crystal  space group  functional  result
In8P3As5  Amm2  GFN1-xTB (tight binding)  conventional cell volume 878.6 Å³; number of formula units Z 2; volume per atom 27.46 Å³
Al3B3Sb4As2  P3m1  r2SCAN+SOC  unit cell volume (12 atoms) 261.9 Å³